optPBE-vdW gives the osmium copper oxide OsCuO$_{3}$ in R$\bar{3}$ (remark: doubtful: it relaxed to a cell whose proportions differ from the given one's by over 8%) a unit-cell volume (hexagonal axes) of 334.6 Å³ and a number of formula units Z of 6.
PET-MAD-S 1.6 (machine-learned potential) gives YAl5N6 in P2/m a unit-cell volume of 112.1 Å³, a number of atoms in the cell of 12 and a volume per atom of 9.345 Å³.